When TiTaC (Imma) is calculated with PET-OMAD-S (machine-learned potential), the unit cell volume is 320.5 Å³ and the number of formula units Z is 8.